Formula; Space group; Case; Method; Remark; Result; measured
Fm-3m ThN(100) on P4/nmm SnO(001); -; -; r2SCAN+rVV10; -; "d_min (film–substrate) 3.42 Å; interface dipole potential step ΔV -1.54 eV"; -
orthorhombic In2Bi; Immm, No. 71; -; r2SCAN+rVV10; -; electronic DOS at the Fermi energy 0.50 per eV per atom; -
orthorhombic Ga4PBiSb2; Pmm2, No. 25; -; r2SCAN meta-GGA; -; theoretical electronic band gap 0.0 eV; -
triclinic C16H12N8Se2; P-1, No. 2; -; HSE06+D3(BJ); doubtful: the cell isn't fully relaxed; cell volume per atom 10 Å³ per atom; -
monoclinic BaBi2; C2/m, No. 12; -; r2SCAN+rVV10; -; ΔE_f -0.7 eV/atom; -
rhombohedral Mg2Pt3Si; R-3m, No. 166; -; HSE06 hybrid DFT; -; theoretical electronic band gap 0.0 eV; -
tetragonal ScMg2Cu; I4/mmm, No. 139; -; r2SCAN meta-GGA; -; "σ_abs/V for a small spherical nanoparticle in water at λ = 400–700 nm 26 μm²/μm³; σ_abs/V for a small spherical nanoparticle in water at λ = 700–1350 nm 5.7 μm²/μm³"; -
rock-salt europium(II) telluride; -; -; rev-vdW-DF2; the same as its TO mode, since it is a metal in this method; Γ-point LO phonon wavenumber 119 cm-1; EuTe (phase not stated): zone-centre LO phonon 145 cm⁻¹ (1.8 K, resonant Raman scattering)
hexagonal HgScAu; P63/mmc, No. 194; -; HSE06 hybrid DFT; -; cell volume per atom 20 Å³ per atom; -
trigonal BaSrPd2Zn2; P-3m1, No. 164; Mg on the Zn site, substitution level 1/8; HSE06 hybrid DFT; -; density of states within about 0.4 eV of the Fermi energy 0.343 states/eV per atom; -
NaVO(AsO4); P21/c; -; r2SCAN+U; -; "ΔE_hull 0.0 meV/atom; theoretical density 4.03 g/cm3"; -
Be2(BO3)(OH)·H2O; P1; -; r2SCAN+rVV10; -; "nearest-neighbour H–O distance 0.97 Å; nearest-neighbour B–O distance 1.37 Å; nearest-neighbour Be–O distance 1.60 Å"; -